{"compound": "Na2HgTe2", "space_group": "I-42d", "method": "r²SCAN+rVV10", "total magnetization per formula unit [Bohr magnetons]": 0.00}
{"compound": "orthorhombic TaRhCu", "space_group": "No. 44", "method": "r²SCAN", "total magnetic moment [μB/formula unit]": 0.00}
{"compound": "monoclinic Cs₂SnH₂Cl₄", "space_group": "No. 12", "method": "r²SCAN+rVV10", "total spin moment [μB/formula unit]": 0.00}
{"compound": "antiperovskite Fe₃SnN", "method": "r²SCAN", "net magnetic moment [μB per formula unit]": 6.53}
{"compound": "orthorhombic Co₃Cu", "space_group": "No. 59", "method": "r²SCAN", "remark": "another spin order may be lower", "total spin moment [μB/formula unit]": 5.48}
{"compound": "tetragonal Tm₅OsTe₄", "space_group": "No. 87", "method": "r²SCAN+rVV10", "remark": "4f moments left out; the magnetic order is undecided", "magnetic moment [μB per formula unit]": 1.0}
{"compound": "trigonal BaIrGeO₆", "space_group": "No. 149", "method": "HSE", "remark": "not the ground state", "magnetic moment [μB/formula unit]": 3.00}
{"compound": "tetragonal MgCo₂Sn", "space_group": "No. 139", "method": "r²SCAN", "total magnetization [μB per formula unit]": 0.00}
{"compound": "monoclinic GeSbSe₄", "space_group": "No. 15", "method": "r²SCAN+rVV10", "magnetic moment per formula unit [μB]": 0.00}
{"compound": "CaMgAsI", "space_group": "P3m1", "method": "r²SCAN+rVV10", "magnetic moment per formula unit [μB]": 0.00}
{"compound": "La2CoNiO6", "space_group": "R-3", "method": "r²SCAN", "total spin moment per formula unit [μB]": 3.0}
{"compound": "trigonal Ag₂PbTe₂", "space_group": "No. 164", "method": "r²SCAN+rVV10", "total magnetic moment [μB per formula unit]": 0.00}
{"compound": "cubic Rb₂PuCl₆", "space_group": "No. 225", "method": "HSEsol", "magnetic moment [μB/formula unit]": 0.00}
{"compound": "tetragonal Ca₂RuPbO₆", "space_group": "No. 123", "method": "GGA-PBEsol", "remark": "another spin order may be lower", "total magnetization per formula unit [Bohr magnetons]": 2.29}
{"compound": "FeNiPt2", "space_group": "P4/mmm", "method": "r²SCAN", "magnetic moment per formula unit [μB]": 5.2}
{"compound": "triclinic NaBi₆O₄(AsO₄)₄", "space_group": "No. 2", "method": "r²SCAN", "total spin moment [μB per formula unit]": 0.99}